Calculated properties

At the DFT (r2SCAN) level, the 121Sb Mössbauer spectrum of Nb3V3Sb2 in No. 25 shows an average isomer shift relative to InSb of 3.37 mm/s.